First-principles data

r²SCAN+rVV10 run on Ag2BiSbTe4 (I-4m2) finished: density of electronic states at ε_F = 0.22 per eV per atom
r²SCAN run on Hf2Co17 (R-3m) finished: density = 9.96 g/cc, energy of cohesion = 4.95 eV per atom, N(E_F) = 0.68 per eV per atom
r²SCAN run on hexagonal HfSnC₆ (P6₃mc, no. 186) finished: ΔH_f = 0.81 eV per atom
r²SCAN run on monoclinic Pb₂MgSnS₄ (P2/m, no. 10), on the lattice of Pb2MgSnSe4 finished: min. optical phonon freq. at Γ (imag. as negative) = -92.12 cm^-1
GGA-PBEsol run on orthorhombic MoMnC (Fdd2, no. 43) finished: theoretical E_g = 0.00 eV
PET-MAD-S 1.6+D3(BJ) (machine-learned potential) run on monoclinic PoTeSe₄ (P2/m, no. 10), +3.6% shear strain between [100] and [010] finished: min. optical phonon freq. at Γ (imag. as negative) = 19.67 cm^-1
HSE06+SOC run on junction between Ge and Ge₀.₈₁₂₅Si₀.₁₈₇₅, (001) orientation, at the in-plane lattice constant of Si₀.₂₅Ge₀.₇₅ finished: conduction band step from Ge to Ge0.8125Si0.1875 = 0.0348 eV, valence band step from Ge0.8125Si0.1875 to Ge = 0.194 eV, theoretical band gap of Ge = 0.704 eV, theoretical band gap of Ge0.8125Si0.1875 = 0.932 eV
r²SCAN+rVV10 run on monoclinic Na₃TlIn₂Br₆ (C2/m, no. 12) finished: effective hole mass 19° away from the [101̄] direction = 0.40 m_0, effective hole mass 23° away from the [101] direction = 2.1 m_0, m_h* along b = 3.2 m_0
MACE-MPA-0 (machine-learned potential) run on Sc2TaNbO8 (Immm) finished: arithmetic mean of the Voigt and Reuss shear moduli = 86.30 GPa, Young's modulus (Voigt–Reuss–Hill average) = 223.2 GPa, highest zone-center phonon frequency of the computed cell = 762.6 cm^-1, ν_VRH = 0.293, polycrystalline longitudinal sound velocity = 7.282 km s⁻¹, transverse wave speed c_T in a polycrystalline solid = 3.939 km s⁻¹
PET-OMat-S (machine-learned potential) run on rhombohedral GdGa₃O₆ (R3, no. 146), -2.4% uniaxial strain along [0001] finished: min. optical phonon freq. at Γ (imag. as negative) = 121.3 cm^-1
r²SCAN+rVV10 run on triclinic In₆IrCl₁₀ (P1̄, no. 2) finished: average partial charge on indium by Bader partitioning = 1.21 e, average partial charge on iridium by Bader partitioning = -1.18 e, average partial charge on chlorine by Bader partitioning = -0.61 e
HSE run on monoclinic NaUCl₆ (C2/m, no. 12) finished: theoretical electronic band gap of a single layer = 3.74 eV
r²SCAN run on orthorhombic GdFeON (Pca2₁, no. 29) finished: 2p orbital population per O atom (occupied states) = 4.8, barycentre of the filled part of the O 2p band referenced to the valence band edge E_v = -3.87 eV, 2p orbital population per N atom (occupied states) = 4.3, barycentre of the filled part of the N 2p band referenced to the valence band edge E_v = -3.67 eV
r²SCAN run on rhombohedral ScIn(BO₃)₂ (R3̄, no. 148), at 600 K finished: lattice thermal conductivity (κ_l) along [100] = 7.0 W/m·K, κ_lat (b axis) = 7.0 W/m·K, lattice thermal conductivity along [001] = 5.8 W/m·K
r²SCAN run on Hf5Co4Pt (P4/mmm) finished: abs(m_spin) on Hf (SOC) = 0.15 μ_B
r²SCAN run on orthorhombic PdPtGa (Pnma, no. 62) finished: magnitude of the Ga quadrupole coupling constant = 20.9 MHz, highest nuclear quadrupole resonance frequency of gallium = 10.5 MHz
GGA-PBEsol run on rhombohedral InGa₂AlO₆ (R3̄, no. 148), at 2.5 GPa finished: min. optical phonon freq. at Γ (imag. as negative) = 114.2 cm^-1, direction-averaged lattice contribution to the thermal conductivity at 300 K = 7.945 W/m·K, κ_lat ⊥ c at 300 K = 8.402 W/m·K, lattice thermal conductivity (κ_xx + κ_yy + κ_zz)/3 at 300 K with one isotope per element = 7.961 W/m·K
r²SCAN run on trigonal Cs₃AcNb₂O₈ (P3̄m1, no. 164) finished: theoretical smallest direct gap = 5.11 eV, theoretical E_gap with SO coupling = 5.01 eV
r²SCAN+rVV10 run on C4H12O14P2Zn (P-1) finished: E above hull = 83 meV per atom, energy of cohesion = 4.52 eV per atom, density = 2.27 g/cc
r²SCAN+U and HSE06 run on CaCrF5 (P21/c) finished: static relative permittivity = 5.8
r²SCAN run on rhombohedral ZnAl₃ (R3̄m, no. 166) finished: unscreened plasma frequency = 10.7 eV, Fermi velocity v_F (rms) = 1.43 ×10⁶ m/s, total DOS at the Fermi level (both spins) = 0.34 per eV per atom, electron–phonon coupling constant λ = 0.44, transport EPC parameter = 0.39, phonon energy at which the cumulative transport electron-phonon coupling reaches half its total = 24 meV
r²SCAN run on Ca2Zn4GaGe3 (P-4m2) finished: bulk modulus K = 70 GPa
r²SCAN+SOC run on InS (I4/mmm), electrons (remark: The undoped crystal's own electrons and holes change the coefficient by 10 μV/K or more up to 10¹⁹ per cm³ at 600 K and up to 10²⁰ at 900 K, and the second set's often at heavier doping and lower temperature too. Those values hang on the gap, and on giving electrons and holes the same relaxation time. r2SCAN usually makes a gap too narrow. HSE06 gives these bands a gap of 0.63 eV) finished: thermoelectric power (TEP) at 600 K with doping of 1e+18 per cubic centimetre = -60 uV/K, thermoelectric power (TEP) at 600 K with doping of 1e+19 per cubic centimetre = -296 uV/K, thermoelectric power (TEP) at 600 K with doping of 1e+20 per cubic centimetre = -176 uV/K, thermoelectric power (TEP) at 600 K with doping of 1e+21 per cubic centimetre = -53 uV/K
r²SCAN run on monoclinic Ca₂UO₅ (P2₁/c, no. 14) finished: 6d orbital population per U atom (occupied states) = 1.7, barycentre of the filled part of the U 6d band referenced to the valence band edge E_v = -3.13 eV, 5f orbital population per U atom (occupied states) = 2.5, barycentre of the filled part of the U 5f band referenced to the valence band edge E_v = -1.70 eV, 2p orbital population per O atom (occupied states) = 4.8, barycentre of the filled part of the O 2p band referenced to the valence band edge E_v = -1.91 eV